Simulation summary

Within HSE06, IrAuIn<sub>2</sub> (Fm-3m) is found to have a computed VBM–CBM gap of 0.0 eV. Within HSE06, NaMnBrCl<sub>2</sub> (Cmcm) is found to have a computed VBM–CBM gap of 4.8 eV. GeBr<sub>2</sub> (P2<sub>1</sub>/m) was studied in HSE06, where its computed VBM–CBM gap equals 1.8 eV. PdSe<sub>2</sub> (R-3m) was studied in r2SCAN+rVV10, where its computed VBM–CBM gap equals 0.0 eV. As measured, PdSe2 (Pbca) has a band gap of 0.4 eV (thermal gap). Pb5Ge3O11 (P3) was studied in r2SCAN0, where its computed VBM–CBM gap equals 4.5 eV. When Pb5Ge3O11 (P3) is measured, the band gap is 3.2 eV (single crystal, approximate). Within PBEsol, Nb<sub>2</sub>C (Pnma) is found to have a computed VBM–CBM gap of 0.0 eV. Experimentally, NbC0.5 (alloy, orthorhombic) has a band gap of 0 eV (a metal, no gap). Within HSE06, V2CS2 (P-3m1) is found to have a computed VBM–CBM gap of 0.0 eV. Within HSE06, stannite-type SnHgCu2Te4 is found to have a computed VBM–CBM gap of 0.4 eV. CsRb<sub>2</sub>SbSe<sub>4</sub> (I-4) was studied in r2SCAN+rVV10, where its computed VBM–CBM gap equals 2.0 eV. Within r2SCAN+rVV10, ordered Mg<sub>0.8</sub>Zn<sub>0.2</sub>Se (Cmc2<sub>1</sub>) is found to have a computed VBM–CBM gap of 3.0 eV. Within rVV10, GaBr2I (P-1) is found to have a computed VBM–CBM gap of 2.2 eV. Sr<sub>6</sub>Ni<sub>5</sub>O<sub>15</sub> (R32) was studied in HSE06, where its computed VBM–CBM gap equals 2.3 eV. BiInO<sub>3</sub> (Pna2<sub>1</sub>) was studied in HSE06, where its computed VBM–CBM gap equals 4.2 eV. Ba<sub>2</sub>HfSe<sub>4</sub> (I4/mmm) was studied in GLLB-SC, where its computed VBM–CBM gap equals 1.5 eV. Within HSE06, MgZrNi<sub>2</sub>Sb<sub>2</sub> (I-42d) is found to have a computed VBM–CBM gap of 0.4 eV. ZrAuGa (F-43m) was studied in HSE06, where its computed VBM–CBM gap equals 0.9 eV.